First-principles data

Crystal, Method, Areal energy density of the interface [J/m²]
La2Ni3/CdSe(10-10) contact, r²SCAN, -1.90
InBi/SiGe(001) contact, r²SCAN, 0.64
NbC/AlGaAs2(001) contact, r²SCAN, 0.74
Ni/α-Ga2O3(11-20) contact, r²SCAN, 2.39
NbSi2/Ga2AsSb(001) contact, r²SCAN, 1.48
ZrCr2/Si(110) contact, r²SCAN, -0.11
ScB12 on Si(110), r²SCAN, 1.29
Y/GaSb(001) contact, r²SCAN, -2.64
W5Si3/F-terminated diamond(001) contact, r²SCAN, -2.11